Simulation summary

[r2SCAN+U] GdCrRuO6 in Cc: separation of the two highest valence bands in the VBM spin channel = 0.05 eV